Within DFT-r2SCAN, IrAuCd2In2 in P4/mmm is found to have a conventional cell volume of 536.3 Å³ and a number of atoms in the cell of 24.

cubic BaPbO3 in Pm-3m was studied in PBE+U, where its conventional cell volume equals 82.36 Å³ and its number of formula units Z equals 1.

Within DFT (LDA), CaIn3 in Pm-3m is found to have a conventional cell volume of 94.23 Å³ and a number of atoms in the cell of 4.

Within AM05, rock salt scandium mononitride is found to have a conventional cell volume of 89.27 Å³ and a number of formula units Z of 4.